Simulation summary

DFT-LDA run on magnesium telluride (C2/m) finished: cell volume = 245.7 Å³, number of atoms in the cell = 8
GGA-PBE run on LaIr2B2 (Fddd) finished: volume of the conventional unit cell = 618.8 Å³, number of formula units Z = 8
r2SCAN meta-GGA run on BeS₃Se₂Zn₄ (I-4m2) finished: unit-cell volume = 393.7 Å³, number of atoms in the cell = 20
PET-OMAD-S (machine-learned potential) run on chalcopyrite copper gallium diselenide finished: cell volume = 343.7 Å³, number of formula units Z = 4
r2SCAN meta-GGA run on RuCu (P4/nmm) finished: unit cell volume = 50.76 Å³, number of formula units Z = 2
rev-vdW-DF2 run on Ga₂Se₂Te (R-3m) finished: unit cell volume (hexagonal axes) = 356.8 Å³, number of formula units Z = 3
MACE-MPA-0 (machine-learned potential) run on In₃N₄Zr (Pm-3m) finished: cell volume V = 105.1 Å³, number of atoms in the cell = 8, volume per atom = 13.14 Å³
r2SCAN+rVV10 run on H₂O₁₂S₃Sr₂ (C2/c) finished: unit-cell volume (Z = 4) = 944.7 Å³
OFR2 run on NbTiVW (F-43m) finished: cell volume (Z = 4) = 250.6 Å³
GGA-PBEsol run on W2Mo3N5 (P-6m2) finished: cell volume = 100.1 Å³, number of formula units Z = 1, volume per atom = 10.01 Å³
r2SCAN meta-GGA run on Sr2SbF (P4/nmm) finished: cell volume = 221.4 Å³, number of atoms in the cell = 8
DFT-LDA run on AgNiP (F-43m) finished: conventional cell volume (12 atoms) = 170.1 Å³, volume per atom = 14.17 Å³